| Formula | Method | Remark | Result |
|---|---|---|---|
| P-3m1 SnSe2(0001) on P-6c2 BaTiSi3O9(0001) | r²SCAN+rVV10 | - | work of separation 0.300 J/m²; shortest distance across 2.85 Å; interface dipole -0.0190 eV |
| cubic ScAl₃(111) on a tetragonal Cu₂CdSnS₄(103) substrate, lattice match 3 | r²SCAN+rVV10 | this method failed a lab check: work of separation | work of separation 1.43 J/m² |
| cubic MgO(100) on a cubic YN(100) substrate | r²SCAN+rVV10 | - | work of separation 0.610 J/m²; shortest distance across 2.47 Å; interface dipole -0.195 eV |
| hexagonal Cr₂AlC(0001) on a rhombohedral Sb₂TeSe₂(0001) substrate | r²SCAN+rVV10 | this method failed a lab check: work of separation | work of separation 1.85 J/m² |
| cubic ZrB₁₂(110) on a cubic Gd₂Sn₂O₇(110) substrate | r²SCAN+rVV10 | this method failed a lab check: work of separation | work of separation 1.85 J/m² |
| cubic Au(111) on a cubic Na₂O(111) substrate, lattice match 2 | r²SCAN+rVV10 | this method failed a lab check: work of separation | work of separation 0.668 J/m² |
| rhombohedral MgTiO₃(011̄2) on a rhombohedral Cr₂O₃(011̄2) substrate, lattice match 2 | r²SCAN+rVV10 | - | work of separation 3.30 J/m²; shortest distance across 1.94 Å; interface dipole -0.388 eV |
| I41/amd YSi2(001) on Pmc21 AlInN2(100) [wurtzite (11-20)] | r²SCAN+rVV10 | this method failed a lab check: work of separation | work of separation 2.49 J/m² |
| cubic SrTiO₃(100) on a tetragonal InGaP₂(001) [zincblende (100)] substrate, lattice match 4 | r²SCAN+rVV10 | - | work of separation 1.37 J/m²; shortest distance across 1.86 Å; interface dipole -0.414 eV |
| tetragonal ZnSnSb₂(100) on a cubic InSb(100) substrate, lattice match 2 | r²SCAN+rVV10 | - | work of separation 1.42 J/m²; shortest distance across 2.63 Å |
| orthorhombic InGaN₂(010) [wurtzite (10-10)] on an orthorhombic MgNb₂O₆(100) substrate | r²SCAN+rVV10 | - | work of separation 1.84 J/m²; shortest distance across 1.98 Å; interface dipole 1.36 eV |
| cubic BP(100) on a hexagonal BaAgP(101̄0) substrate | r²SCAN+rVV10 | - | work of separation 1.73 J/m²; shortest distance across 2.21 Å; interface dipole 1.73 eV |